trigonal ordered Sc2Se0.75Te0.25 in P3m1 by LDA → volume of the unit cell (12 atoms) 262.9 Å³
tetragonal Mn2Ag in I4/mmm by PBEsol (remark: not the ground state) → conventional cell volume 86.02 Å³, number of atoms in the cell 6
monoclinic Co4GeSi3 in Pm by revPBE → volume of the conventional unit cell 98.38 Å³, number of formula units Z 1, volume per atom 12.30 Å³
SnHfS4 in R3m by rVV10 → cell volume (hexagonal axes, Z = 3) 410.8 Å³